Ca13Al14 in C2/m | r2SCAN meta-GGA | compression modulus: 43 GPa
LaZnGe in P4/nmm | PET-OMAD-S (machine-learned potential) | compression modulus: 63 GPa
Ti2VFe in Fm-3m | DFT (PBEsol) | compression modulus: 161 GPa
Be8Hf9Te8 in P-3m1 | r2SCAN+rVV10 | compression modulus: 67 GPa
ZnTe6O13 in R-3 | r2SCAN meta-GGA | compression modulus: 48 GPa
Hf3Zr3CoSb2 in P-62m | r2SCAN meta-GGA | compression modulus: 127 GPa
C18H14CuN8 in P-1 | r2SCAN+rVV10 | compression modulus: 11 GPa
Sm7Rh3 in P63mc | r2SCAN meta-GGA | compression modulus: 53 GPa
ulexite (NaCaB5O6(OH)6·5H2O) | revPBE | compression modulus: 19 GPa
Ru2Si3 (diruthenium trisilicide) in Pbcn | r2SCAN meta-GGA | compression modulus: 217 GPa
NaSeO4 in P-1 | DFT (PBEsol) | compression modulus: 28 GPa
TaV2Sb in Ama2 | r2SCAN meta-GGA | compression modulus: 178 GPa
BaAu2Zn in R-3m | r2SCAN meta-GGA | compression modulus: 57 GPa
La8P3S5 in R-3m | r2SCAN+rVV10 | compression modulus: 83 GPa
filled skutterudite CeFe4P12 | PBEsol, Reuss's bound at 300 K, on the crystal relaxed again in that | compression modulus: 172 GPa; vs experiment: bulk modulus = 162 GPa (filled skutterudite, high-pressure X-ray diffraction)
W3Cr in Pm-3n | DFT (PBEsol) | compression modulus: 310 GPa
Ba4Rh2CuZn in P-6m2 | r2SCAN+rVV10 | compression modulus: 22 GPa
YbBiCl6 in C2 | r2SCAN+rVV10 | compression modulus: 12 GPa
HfAuAl in P-62m | r2SCAN meta-GGA | compression modulus: 153 GPa
Ba2HgAsSb in P2_1/m | DFT (PBEsol) | compression modulus: 27 GPa
Mn4Ga3Ge in P4/mmm | r2SCAN meta-GGA | compression modulus: 95 GPa
Y4Sb3Se in R-3m | r2SCAN meta-GGA | compression modulus: 67 GPa
MgAu5Te in P4/mmm | r2SCAN meta-GGA | compression modulus: 102 GPa
Sn2Te5 in C2/m | r2SCAN+rVV10 | compression modulus: 21 GPa